Compound; Space group; System; Method; Remark; Result
Cd₃TeS₂; Fdd2; -; r²SCAN+rVV10; -; formation energy -0.7 eV/atom
RhPtSi; F-43m; -; r²SCAN; -; calculated band gap 0.0 eV
VCo2Ni; R-3m; -; r²SCAN; -; "percent change of axes for 1 percent of volume (a) 0.31; percent change of axes for 1 percent of volume (c) 0.39"
Rb₂MgI₂Cl₂; I4/mmm; -; HSE06; -; calculated band gap 4.7 eV
TiNiIr; P6₃/mmc; -; r²SCAN; -; "root mean square Fermi speed 0.36 ×10⁶ m/s; coupling weighted logarithmic mean phonon energy 19 meV; coupling weighted root mean square phonon energy 22 meV; lambda times mean square phonon energy 190 meV²; phonon energy below which half of lambda lies 19 meV; highest phonon energy 39 meV"
Gd₃ScO₆; R3̄; at 300 K; r²SCAN; -; "lattice thermal conductivity (a) 10 W/(m K); lattice thermal conductivity (b) 10 W/(m K); lattice thermal conductivity (c) 9.1 W/(m K)"
Zr₃PtS₄Te₄; P2/m; -; r²SCAN+rVV10; -; "density 5.722 g/cm³; mean distance to the nearest neighbour 2.644 Å; lattice constant a 6.648 Å; lattice constant b 3.773 Å; lattice constant c 12.82 Å; β of the conventional cell 92.24 °"
MgPdPt₄Sb; P4/mmm; -; r²SCAN; -; bulk modulus 180 GPa
TaWS; P4/nmm; -; r²SCAN; -; "shear modulus 52 GPa; Young's modulus 127 GPa"
HfPd₈In₂; C2/m; -; r²SCAN; -; "quadrupole coupling size (In) 87.6 MHz; highest NQR line (In) 14.5 MHz"
2H-WS2; P63/mmc; interstitial Ni, in the growth that favours it most; r²SCAN+rVV10 with HSE06 band edges; further charges may be stable; formation energy with Fermi level in mid gap 0.61 eV
C₂₄H₃₀Fe₄O₁₄; P1̄; -; r²SCAN+rVV10; -; "mean Bader charge (Fe) 1.71 e; mean Bader charge (H) 0.01 e; mean Bader charge (C) 0.44 e; mean Bader charge (O) -1.27 e"
Y3Sc3IrSi2; P-62m; -; r²SCAN; -; "interband ε2 (0.5 eV) 28; interband ε2 (0.75 eV) 34; interband ε2 (1 eV) 38; interband ε2 (1.25 eV) 32; interband ε2 (1.5 eV) 21; interband ε2 (2 eV) 11"
ErCu₄In; F4̄3m; -; PBEsol; -; "density 9.887 g/cm³; mean distance to the nearest neighbour 2.655 Å; lattice constant a 7.116 Å; mean distance from the Er site to its 16 nearest neighbours 2.983 Å"
Sr2MgAg3Sb4; P-4m2; -; r²SCAN+rVV10; -; formation energy -0.6 eV/atom
NpP₂S₇; Fddd; -; r²SCAN+rVV10; -; "energy above hull 0.0 meV/atom; cohesive energy 4.12 eV/atom; density 3.40 g/cm³; formation energy with spin-orbit coupling -0.758 eV/atom"
trirutile Bi₂MgO₆; -; -; r²SCAN; -; formation energy -1.4 eV/atom
Li₃NdEr₂Se₆; C2/m; -; r²SCAN; -; mean electron effective mass 0.45 m_e
ScWO₄; Cmmm; -; r²SCAN+U; -; largest spin moment within a sphere 0.45 μB
C₂₀H₁₁F₂NO₂; P1̄; -; r²SCAN+rVV10 shifted to the HSE06 gap; -; "refractive index at 589 nm (at 36° from b) 1.55; refractive index at 589 nm (at 48° from c) 2.11; refractive index at 589 nm (at 54° from b) 2.38"
Hf4N; Pm-3m; -; PET-OMat-S (machine-learned potential); -; lowest optical phonon at the zone centre (negative if imaginary) 105.5 cm⁻¹
SrGe₂O₅; C2/c; conduction electrons; r²SCAN with spin–orbit coupling; -; "Seebeck coefficient at 600 K (doping 1e+18 per cm³) -449 μV/K; Seebeck coefficient at 600 K (doping 1e+19 per cm³) -256 μV/K; Seebeck coefficient at 600 K (doping 1e+20 per cm³) -95 μV/K"
Sc4Ir2Zn; R-3m; -; r²SCAN; -; "lattice constant a 4.586 Å; lattice constant c 21.98 Å; density 7.834 g/cm³; mean distance to the nearest neighbour 2.742 Å; shortest distance from Sc to its first shell of neighbours 2.716 Å; longest distance from Sc to its first shell of neighbours 3.375 Å"
(BBrCl₂)(BCl₃); Pm; -; r²SCAN+rVV10; -; "energy above hull 2 meV/atom; cohesive energy 3.65 eV/atom; density 2.24 g/cm³"
La₂WO₆; C2/c; -; r²SCAN; -; elastic constant (C46) 9.0 GPa
AgAuIn₂O₄; P6̄m2; -; HSE06 with spin–orbit coupling; -; "undoped conductivity over relaxation time (600 K) 0.040 ×10¹⁸ per Ω m s; undoped conductivity over relaxation time (900 K) 0.43 ×10¹⁸ per Ω m s"
Bi₂Mo₂O₇(TeO₃)₂; P1̄; -; r²SCAN; -; "mean Bader charge (Bi) 2.13 e; mean Bader charge (Mo) 2.80 e; mean Bader charge (Te) 2.40 e; mean Bader charge (O) -1.13 e"
Nb₂W₃Mo₆; C2/m; (1 0 0) slab, 14.2 Å film; PBEsol; -; surface energy 3.3 J/m2
Eu2NiMnO6; P21/c; -; r²SCAN+U; -; "electron mass (at 14° from a) 6.3 m_e; electron mass (at 14° from the normal to the ab plane) 6.5 m_e; electron mass (along b) 10 m_e"
SrPbV₂O₈; P3̄; -; PET-MAD-S 1.6+D3(BJ) (machine-learned potential); -; lowest optical phonon at the zone centre (negative if imaginary) -47.80 cm⁻¹
UAs₂; P4/nmm; (1 0 0) slab, top layer UAs₂, then UAs₂; r²SCAN; -; moment within spheres of topmost atoms (U) 2.10 μB
VMo₃Rh₆; P2₁/m; -; r²SCAN; -; "nearest neighbours (V–Mo) 2.63 Å; nearest neighbours (V–Rh) 2.64 Å; nearest neighbours (Mo–Rh) 2.66 Å; nearest neighbours (Rh–Rh) 2.66 Å"